crystal	symmetry	case	functional	me* [m0]
Al3B2As5	Imm2	keeping the Ga3B2As5 lattice	r²SCAN	0.31